First-principles data

Within r2SCAN+rVV10, CsAgBr2 (space group Cmcm) is found to have a maximum phonon frequency of 159 1/cm, a frequency of the uppermost LO branch as q → 0 of 159 1/cm, a first moment of the normalized phonon density of states of 75 1/cm, a Debye temperature from the mean phonon frequency of 145 K, a width of the largest phonon bandgap of 0 1/cm and a zero-point vibrational energy of 14.0 meV/atom.
Within DFT-r2SCAN, the Sc4Ru3Co (100) surface (space group I4/mmm) (11.1 Å thick layer) is found to have a workfunction of 4.0 eV.
Ca2Cu4ZnGe3 (space group P-4m2) was studied in DFT-r2SCAN, where its (ρλ)_max (worst transport axis) equals 17.3 ×10⁻¹⁶ Ω m².
Rb2YAcO4 (space group P2/m) was studied in DFT-r2SCAN, where its E(VB) − E(VB−1) equals 0.17 eV.
CuAl3P2Se2 (space group P-4m2) was studied in DFT-r2SCAN, where its theoretical density equals 3.60 g cm⁻³, its energy relative to competing phases equals 6 meV/atom and its atomization energy per atom equals 4.06 eV per atom.
ZnS (space group P63mc) was studied in DFT-r2SCAN, where its powder SHG coefficient equals 6.14 pm/V, its maximum SHG coefficient d for parallel pump and harmonic polarizations equals 11.5 pm/V and its Miller δ equals 0.071 pm/V.
Within DFT-r2SCAN, Mg2CdHgSe4 (space group I-4) is found to have a bulk elastic modulus of 50 GPa.
Ca13Y6F43 (space group R3) was studied in r2SCAN shifted to the HSE06 gap, where its calculated onset–gap separation (E_onset − E_gap) equals 0.89 eV, its direct absorption edge (α = 10 μm⁻¹) equals 2.61 eV, its α at 589 nm (direct transitions only) equals 0.00 per μm and its ideal solar cell efficiency for a 0.5 μm thick absorber with direct absorption only equals 6.4 %.
LiO2 (space group Pbca) was studied in DFT-r2SCAN, where its distance to the convex hull equals 79 meV/atom, its atomization energy per atom equals 3.37 eV per atom and its theoretical density equals 2.25 g cm⁻³.
CaNb3Se6 (space group P63/mcm) was studied in DFT-r2SCAN, where its volume-normalised absorption cross-section of a small spherical particle in water over 400–700 nm equals 8.7 μm²/μm³ and its volume-normalised absorption cross-section of a small spherical particle in water over 700–1350 nm equals 0.36 μm²/μm³.
Within DFT-r2SCAN, LaCu4Si2 (space group Cmmm) is found to have a C11 of 222 GPa, a C12 of 88.4 GPa, a C13 of 49.9 GPa, a C22 of 174 GPa, a C23 of 85.9 GPa and a C33 of 219 GPa.
Within DFT-HSE06, a configurationally random alloy of Cu2Cd0.917Zn0.083GeSe4 (space group I-42m) is found to have a calculated electronic band gap Eg with SOC included of 0.80 eV and a calculated band gap bowing parameter of -0.02 eV.
Within r2SCAN+U, AlV2O4 (space group Imma) is found to have a theoretical density of 4.45 g cm⁻³ and an energy relative to competing phases of 121 meV/atom.
Within DFT-r2SCAN, KAu(N3)4 (space group C2/c) is found to have a bulk elastic modulus of 15 GPa.
ZrSnSeS3 (space group Pmn21) was studied in r2SCAN+rVV10, where its shear modulus equals 19.5 GPa, its Young's modulus (Y) equals 49.1 GPa, its transverse contraction ratio equals 0.26, its theoretical density equals 4.42 g cm⁻³, its bulk modulus under hydrostatic loading equals 26.0 GPa and its universal elastic anisotropy index equals 4.5.
A neutral Ni-on-Al antisite (next to 2 Al, 8 Cu and 2 Ti) in TiNiCu4Al2 (space group Pmmm) (32-atom cell) was studied in DFT (LDA), where its near-Fermi-level density of states (DOS, window half-width ≈ 0.4 eV) equals 0.629 states/eV per atom.
Within r2SCAN+rVV10, Ca2ZnN2(001) (I4/mmm) covered by In(001) (I4/mmm) (remark: this method failed a lab check: work of separation) is found to have a work of separation per unit area of 0.826 J m⁻².
Within DFT-r2SCAN, Y3HfAl8 (space group R3m) is found to have a ΔHf of -0.5 eV per atom.
Within DFT-PBEsol, Sc2TaNbN4 (space group R3m) (1/1 superlattice) is found to have a mean atomic volume of 11 A^3/atom.
Within PBEsol+DMFT, the BaSr2Fe2O6 (101) surface (space group I4/mmm) (7.6 Å thick layer) (remark: not the ground state) is found to have a maximum PM-phase persistent d-shell moment of 4.690 Bohr magnetons and a max. instantaneous d moment of 4.719 Bohr magnetons.
KPt2S3 (space group R-3m) was studied in r2SCAN + spin-orbit coupling, where its VB spin splitting equals 0.00 meV, its k-linear spin-splitting coefficient of the valence band equals 0.00 eV Å, its SOC-induced conduction-band spin splitting equals 0.00 meV and its conduction-band spin-splitting coefficient α equals 0.00 eV Å.
A vacancy on the tellurium sublattice (VTe) in InSiTe3 (space group C2/m) (Wyckoff position 4i (0.25, 0, 0.26)) was studied in r2SCAN+rVV10 with HSE06 band edges, where its zero-phonon energy for electron capture at a centre of charge +1 equals 0.79 eV, its dFC (electron capture, initial charge state +1) equals 0.40 eV, its mean energy of the phonons coupled to electron capture by a center of charge +1 equals 19 meV, its lower bound on the Huang–Rhys factor S for electron capture in charge state +1 equals 20.9, its classical electron capture barrier for charge state +1 equals 0.09 eV and its PL band maximum ħω_max for radiative capture of a CBM electron in charge state +1 equals 0.39 eV.
Within r2SCAN+rVV10, CsAg3Cl4 (space group Cmmm) is found to have a Bader volume averaged over Cs sites of 33.5 Å³, a Bader volume averaged over Ag sites of 25.1 Å³ and a Bader volume averaged over Cl sites of 29.2 Å³.
Within DFT-r2SCAN, HgBe3S3Se (space group R3m) (-1% uniaxial strain parallel to [11-20]) is found to have a lowest zone-center optical phonon frequency (negative if imaginary) of 35.63 1/cm, an average electronic part of the relative permittivity of 5.954 and a mean long-wavelength refractive index of 2.440.
ZnAsP (space group R3m) was studied in DFT-HSE06 (remark: doubtful: it includes the strain energy of another functional's geometry), where its ΔHf equals 0.2 eV per atom.
ZnGaAlS2O2 (space group C2) was studied in r2SCAN+D3(BJ), where its ΔHf equals -1.6 eV per atom.
Ca3ScRhO6 (space group R-3c) was studied in DFT-r2SCAN, where its root-mean-square displacement of Ca along one axis at 298 K equals 0.078 Å, its root-mean-square displacement of Sc along one axis at 298 K equals 0.064 Å, its root-mean-square displacement of Rh along one axis at 298 K equals 0.055 Å and its root-mean-square displacement of O along one axis at 298 K equals 0.084 Å.
Within r2SCAN+U, harmunite (CaFe2O4) (temperature: 600 K) is found to have a heat-carrier mean free path (median) of 10 nm, a median speed of heat-carrying phonons of 3.9 km/s and a median phonon scattering time for heat-carrying modes of 2.3 ps.
UAmS3 (space group Pnma) was studied in DFT-HSE06, where its calculated energy gap equals 0.2 eV.
Within MACE-MPA-0 (machine-learned potential), MnWPt10 (space group C2/m) (remark: not the ground state) is found to have a mean atomic volume of 15 A^3/atom.
YAuOS (space group Cmme) (same cell size and shape as LaAuOS) was studied in evGW0@PBEsol, where its calculated energy gap equals 1.0 eV.
the LiCrMo2O8 (01-1) surface (space group P-1) was studied in r2SCAN+U, where its surface energy per unit area equals 0.5 J m⁻².